Calculated properties

| Crystal | Symmetry | Theory | Remark | Result |
|---|---|---|---|---|
| K2PdTeSe | No. 44 | r2SCAN+rVV10 | - | volume of the unit cell 292.2 Å³; number of atoms in the cell 10; volume per atom 29.22 Å³ |
| WMo3Te4SSe3 | No. 6 | r2SCAN+rVV10 | - | volume of the unit cell (12 atoms) 280.2 Å³ |
| Hf2Nb2C3N | No. 47 | DFT-PBEsol | - | volume of the unit cell (Z = 1) 91.73 Å³ |
| Fe2Co4Si3Ge | No. 25 | DFT-PBEsol | - | volume of the unit cell (10 atoms) 116.2 Å³ |
| IrBe | No. 63 | DFT-PBE | - | volume of the unit cell 88.00 Å³; number of atoms in the cell 8; volume per atom 11.00 Å³ |
| Sc2RuSn | No. 225 | DFT-r2SCAN | - | volume of the unit cell (16 atoms) 306.4 Å³; volume per atom 19.15 Å³ |
| HfFeIrIn | No. 216 | r2SCAN+rVV10 | - | volume of the unit cell (16 atoms) 252.6 Å³; volume per atom 15.79 Å³ |
| Sr2UAg2S5 | C2/m | DFT-PBEsol | - | volume of the unit cell (Z = 2) 451.0 Å³ |
| Ta4Cu | Fmmm | EAM (force field) | doubtful: it relaxed to a cell whose proportions differ from the given one's by over 8% | volume of the unit cell 341.2 Å³; number of formula units Z 4 |
| TiTa2WS8 | No. 10 | rVV10 | - | volume of the unit cell (Z = 1) 233.9 Å³; volume per atom 19.49 Å³ |
| Ca2ZrGeO6 | No. 38 | MACE-MPA-0 (machine-learned potential) | doubtful: it relaxed to a cell whose proportions differ from the given one's by over 8% | volume of the unit cell 279.9 Å³; number of atoms in the cell 20 |
| Ba2AgAuAs2 | No. 187 | DFT-r2SCAN | - | volume of the unit cell 166.1 Å³; number of atoms in the cell 6; volume per atom 27.69 Å³ |
| Li6Ni7 | No. 166 | DFT-r2SCAN | - | volume of the unit cell (hexagonal axes, 39 atoms) 480.9 Å³ |
| TiRh3In2 | No. 65 | MACE-MPA-0 (machine-learned potential) | - | volume of the unit cell (Z = 4) 395.7 Å³; volume per atom 16.49 Å³ |
| Ru2CuAl3 | No. 123 | DFT-PBEsol | - | volume of the unit cell 78.77 Å³; number of atoms in the cell 6 |
| Fe2Ni | No. 139 | DFT-PBE | - | volume of the unit cell 68.48 Å³; number of formula units Z 2 |